r2SCAN+rVV10 run on barium diselenite (BaSe2O5) in C2/c finished: CBM effective mass = 1.20 m₀
r2SCAN+rVV10 run on TlBeBr3 in C2/m finished: CBM effective mass = 0.52 m₀